r²SCAN gives sodium gallium hydride (NaGaH₄) [Cmcm] an elastic constant (C11) of 31.8 GPa, an elastic constant (C12) of 7.6 GPa, an elastic constant (C13) of 2.9 GPa, an elastic constant (C22) of 33.5 GPa, an elastic constant (C23) of 8.3 GPa and an elastic constant (C33) of 38.7 GPa. r²SCAN gives BaBiO(BO₃) [Pnma] an elastic constant (C11) of 69.7 GPa, an elastic constant (C12) of 21.3 GPa, an elastic constant (C13) of 36.0 GPa, an elastic constant (C22) of 193 GPa, an elastic constant (C23) of 29.0 GPa and an elastic constant (C33) of 81.6 GPa. r2SCAN+U predicts that NiSiF6 [R-3] has an elastic constant (C11) of 91.9 GPa, an elastic constant (C12) of -12.8 GPa, an elastic constant (C13) of 37.7 GPa, an elastic constant (C33) of 134 GPa, an elastic constant (C44) of 69.4 GPa and an elastic constant (C14) of -29.5 GPa. r²SCAN predicts that CaLaPt4Sn2 [P-6m2] has an elastic constant (C11) of 178 GPa, an elastic constant (C12) of 109 GPa, an elastic constant (C13) of 58.5 GPa, an elastic constant (C33) of 107 GPa and an elastic constant (C44) of 40.7 GPa.